Q: What does r2SCAN+rVV10 give for Cu₃La₄Sb₈ in P4̄m2?
A: The bare Drude plasma energy is 4.07 eV, the minimum unscreened plasma energy over polarizations is 0.95 eV, the lowest plasmon frequency is 14.38 eV, the opaque-surface solar absorptance α_sol is 47 %, the luminous transmittance T_lum for a 10 nm thin film is 33 % and the bandwidth of hyperbolic dispersion is 0.26 eV.

Q: What does r²SCAN give for InPt₂La₄ in Pbam?
A: The number of electrons in occupied 5s states per In atom is 1.2, the centre of gravity of the occupied In 5s states with respect to the Fermi energy is -5.39 eV, the number of electrons in occupied 5p states per In atom is 2.1 and the centre of gravity of the occupied In 5p states with respect to the Fermi energy is -1.69 eV.

Q: What does Boltzmann equation in r2SCAN give for parsonsite (Pb₂UO₁₀P₂)?
A: The fraction of the phonon thermal conductivity carried by interband tunneling at room temperature (r2SCAN BTE) is 26.75 %, the ratio of maximum to minimum directional lattice thermal conductivity at room temperature from the Boltzmann transport equation with the r2SCAN functional is 1.48, the 300 K lattice thermal conductivity (LTC) in the lowest-κ direction from r2SCAN Boltzmann transport calculations is 0.87 W/(m·K), the mean relative phonon linewidth at room temperature (BTE, r2SCAN) is 3.57 % and the r2SCAN BTE lattice thermal conductivity at room temperature, averaged over x, y and z is 1.05 W/(m·K).

Task: estimate the PBEsol result for B₄CO₄ in I4̄ (remark: doubtful: two programs disagree under PBEsol).
Answer: lattice thermal conductivity κ_L along c at room temperature 148.2 W/(m·K)